DFT results

| Compound | Space group | Functional | Result |
|---|---|---|---|
| Ir6BeGa4Al | C2/m | r2SCAN | conventional cell volume 318.7 Å³; number of atoms in the cell 24 |
| SrPtSn2 | Immm | r2SCAN | conventional cell volume (Z = 8) 814.7 Å³ |
| VNbC2 | P-6m2 | AM05 | conventional cell volume (Z = 1) 46.85 Å³ |
| rhombohedral BiAlO3 | R3c | r²SCAN+rVV10 | conventional cell volume (hexagonal axes) 329.7 Å³; number of formula units Z 6 |
| ScRuAl3 | Pm-3m | r2SCAN | conventional cell volume 241.9 Å³; number of formula units Z 3 |
| Sc3VRu4 | R-3m | PET-OMat-S (machine-learned potential) | conventional cell volume (hexagonal axes) 377.3 Å³; number of atoms in the cell 24 |
| B2PS | P-3m1 | r²SCAN+rVV10 | conventional cell volume (Z = 2) 102.2 Å³ |
| B1 HfN | - | LDA | conventional cell volume (Z = 4) 88.92 Å³ |
| Ba2ScO4 | I4/mmm | MACE-MPA-0 (machine-learned potential) | conventional cell volume 238.5 Å³; number of atoms in the cell 14 |
| Ti5TaC3 | P-3m1 | r2SCAN | conventional cell volume (36 atoms) 482.0 Å³ |
| C54 TiSi2 | Fddd | PET-OMat-S (machine-learned potential) | conventional cell volume 339.5 Å³; number of formula units Z 8 |
| FeZn2 | Cmcm | r2SCAN | conventional cell volume (Z = 4) 156.7 Å³ |
| ScCuO2 | C2/m | vdW-DF-C09 | conventional cell volume 100.9 Å³; number of formula units Z 2; volume per atom 12.61 Å³ |
| rock-salt NdSe | Fm-3m | r²SCAN+rVV10 | conventional cell volume 211.1 Å³; number of atoms in the cell 8 |
| TiVO4 | I-4m2 | MACE-MPA-0 (machine-learned potential) | conventional cell volume 139.5 Å³; number of atoms in the cell 12; volume per atom 11.62 Å³ |
| BaMnCrO6 | Pmc21 | r²SCAN+U | conventional cell volume (Z = 8) 1015 Å³ |